CaRh3Ga2 in P6/mmm | ab initio molecular dynamics (r²SCAN, at a learned potential's melting point) | latent heat of melting from ab initio MD: 156.6 kJ/mol | solid-to-liquid volumetric change at the melting point: 2.7 % | volume per atom of the crystalline phase at the predicted melting temperature (DFT-MD): 18.10 Å³/atom | AIMD liquid density at the calculated melting point: 7.27 g/cm³ | liquid-phase diffusion constant ⟨D⟩ averaged over all atoms at the computed melting point, from DFT-MD: 1.4 10⁻⁵ cm²/s | AIMD density of states at the Fermi level of the liquid at the calculated melting point: 0.66 per eV and atom